Computed values

According to r²SCAN with HSE06 band edges, In_{Ge} in ordered Ge0.125Si0.875 (P-43m, no. 215) (in the growth that favours it most) has a formation energy at the VBM for charge state 0 of 1.77 eV and a formation energy at the VBM for charge state -1 of 1.82 eV.